Simulation summary

With DFT-r2SCAN, we obtain for Cu71Zr29 glass (at.%) (remark: a learned potential made the glass; this method failed its lab check) a κ_tot(300 K) of 5.37 W/mK, an electronic thermal conductivity κe at room temperature of 4.64 W/mK and a κL(300 K) of 0.74 W/mK.